Calculated properties

Within hybrid DFT (HSE06), AlMo2 (P-3m1) is found to have a volume of the unit cell of 45.39 Å³, a number of atoms in the cell of 3 and a volume per atom of 15.13 Å³.
Within DFT (r2SCAN), CaLaPdPt (Amm2) is found to have a unit cell volume (Z = 2) of 193.1 Å³.